Simulation summary

cubic Cr2Pt6B (Fm-3m) by r2SCAN -> average Bader charge of Cr 1.14 e, average Bader charge of Pt -0.47 e, average Bader charge of B 0.56 e
rhombohedral MgAl2HfO6 (R3) by PBEsol (remark: without LO-TO splitting) -> ω_max(Γ) 699 cm⁻¹
hexagonal Ca3GaN3 (P63/m), hole carriers by HSE06 + spin-orbit coupling -> thermoelectric power at 600 K and a carrier density of 1e+18 cm⁻³ 735 μV K⁻¹, thermoelectric power at 600 K and a carrier density of 1e+19 cm⁻³ 536 μV K⁻¹, thermoelectric power at 600 K and a carrier density of 1e+20 cm⁻³ 338 μV K⁻¹, thermoelectric power at 600 K and a carrier density of 1e+21 cm⁻³ 144 μV K⁻¹
rhombohedral CsKIBr (R3m) by r2SCAN shifted to the HSE06 gap + spin-orbit coupling -> E_onset (direct absorption, α = 1/μm) 4.75 eV, calculated absorption threshold measured from the band-gap energy 0.15 eV, E_onset (direct absorption, α = 10/μm) 5.60 eV, α_direct at λ = 589 nm 0.00 per μm, photovoltaic efficiency limit of a 0.5 μm film from direct optical transitions 0.0 %
monoclinic Sr5Al6 (C2/m), (40-1) slab by r2SCAN -> surface formation energy 0.54 J/m2
tetragonal SrNbNO2 (P4mm), in the unit cell of BaNbNO2 by r2SCAN -> average nearest-neighbor distance 2.078 angstrom, mean Sr-site bond distance (CN = 12) 2.992 angstrom
monoclinic Ag2ZnSnTe3S (Cm) by r2SCAN + spin-orbit coupling (remark: The undoped crystal's own electrons and holes change the coefficient by 10 μV/K or more up to 10¹⁹ per cm³ at 300 K, up to 10²⁰ at 600 K and up to 10²⁰ at 900 K, and the second set's often at heavier doping and lower temperature too. Those values, of which some even have their sign reversed, hang on the gap, and on giving electrons and holes the same relaxation time. r2SCAN usually makes a gap too narrow. HSE06 gives these bands a gap of 0.39 eV) -> electrical conductivity divided by relaxation time (undoped, third-best conducting axis, 300 K) 0.24 ×10¹⁸ per Ω m s, electrical conductivity divided by relaxation time (undoped, third-best conducting axis, 600 K) 1.2 ×10¹⁸ per Ω m s, electrical conductivity divided by relaxation time (undoped, third-best conducting axis, 900 K) 2.7 ×10¹⁸ per Ω m s
Mn2Pd (Immm) by r2SCAN -> mean formation energy of a set of vacancies 1.60 eV
Mo3S3Se2Te (Cm) by r2SCAN+D3(BJ) -> lowest ω_opt(Γ) (< 0 if imaginary) 96.83 cm⁻¹
ScMg2Pd2Zn2 (C2/m) by r2SCAN -> electric field gradient (EFG) V_zz at scandium nuclei 2.96 ×10²¹ V/m², Sc-site field-gradient asymmetry parameter 0.04, magnitude of C_Q(Sc) 15.8 MHz, highest nuclear quadrupole resonance frequency of scandium 3.38 MHz, electric field gradient (EFG) V_zz at magnesium nuclei 0.06 ×10²¹ V/m², Mg-site field-gradient asymmetry parameter 0.50
KEuW2O8 (C2/c) by r2SCAN -> W 5d PDOS per atom integrated over occupied states 3.1, mean energy of the filled tungsten 5d states measured from the valence band edge -3.99 eV, O 2p PDOS per atom integrated over occupied states 4.8, mean energy of the filled oxygen 2p states measured from the valence band edge -2.25 eV
orthorhombic La2Ag3Ga5 (Ibam) by r2SCAN -> plasma energy 3.75 eV, square root of the mean-square Fermi velocity 5.17 ×10⁵ m/s, bulk resistivity × electron mean free path 19.4 ×10⁻¹⁶ Ω m², minimum plasma energy ħω_p 3.37 eV, maximum Drude plasma frequency 4.22 eV, ρ_0λ along the best axis 16.2 ×10⁻¹⁶ Ω m²
cubic MgCoSb (F-43m) by r2SCAN -> DOS within ~0.4 eV of E_F 0.872 states/eV per atom
Ge2SiO6 (C2/c), F on O's site, site 8f at 0.1 0.17 0.16 by r2SCAN with HSE06 band edges -> ZPL energy for hole capture by the 0 charge state 3.60 eV, lattice reorganization energy λ (h⁺ capture, initial q = 0) 2.08 eV, average phonon energy for hole capture in charge state 0 45 meV, classical activation barrier to radiationless hole capture at a centre of charge 0 0.28 eV, luminescence peak if a centre of charge 0 captures a hole radiatively 1.52 eV, PL band width W(300 K) for hole capture by the 0 state 0.86 eV
α-Si3N4 (P31c), Y on Si's site, site 6c at 0.08 0.51 0 by DD-RSH-CAM -> (3+/2+) triple donor level above the valence band 0.46 eV, (3+/2+) triple donor level below the conduction band 6.84 eV, (2+/1+) double donor level above the valence band 0.87 eV, (2+/1+) double donor level below the conduction band 6.42 eV, (1+/0) donor level above the valence band 1.17 eV, (1+/0) donor level below the conduction band 6.13 eV
tetragonal CrNiPt2 (P4/mmm) by r2SCAN + spin-orbit coupling -> orbital magnetic moment of chromium with spins along c 0.046 μB, orbital magnetic moment of platinum with spins along c -0.013 μB, Cr orbital magnetic moment (spin quantization axis along a) 0.094 μB, Pt orbital magnetic moment (spin quantization axis along a) -0.020 μB
W(110) (Im-3m) on MgAl2O4(100) (Fd-3m), lattice match 2 by r2SCAN+rVV10 -> closest atomic contact across the interface 2.04 angstrom
P21/c Ba3P14(011) on I4/mmm Bi2O2Se(112) by r2SCAN+rVV10 -> ideal work of separation 0.438 J/m2, closest atomic contact across the interface 2.64 angstrom, interfacial dipole 0.0863 eV
hexagonal Na2LiP (P63/mmc) by r2SCAN -> magnitude of C_Q(Li) 0.297 MHz, highest nuclear quadrupole resonance frequency of lithium 0.148 MHz, electric field gradient (EFG) V_zz at phosphorus nuclei 2.41 ×10²¹ V/m², P-site field-gradient asymmetry parameter 0.00
cubic BiNi2O4 (Fd-3m) by r2SCAN -> density 7.76 g/cm³, energy above the lowest-energy combination of other phases 87 meV atom⁻¹, cohesive energy (E_coh) 4.38 eV per atom, total density of states (TDOS) at E_F 0.31 per eV per atom
triclinic CuSbS2 (copper antimony disulphide) (P-1) by r2SCAN -> r2SCAN band gap without spin-orbit coupling 0.69 eV [experimental value: CuSbS2 (phase not stated): band gap = 1.55 eV (300 K, indirect, optical absorption)]
orthorhombic Zn2PdO4 (Imma) by HSE06 + spin-orbit coupling -> σ/τ (undoped, 900 K) 0.00056 ×10¹⁸ per Ω m s
cubic BaGd2O4 (Fd-3m) by r2SCAN shifted to the HSE06 gap -> E_onset (direct absorption, α = 10/μm) 5.46 eV, α_direct at λ = 589 nm 0.00 per μm, photovoltaic efficiency limit of a 0.5 μm film from direct optical transitions 0.0 %
hexagonal ZrPdZn (P63/mmc) by r2SCAN -> heat of formation -0.60 eV per atom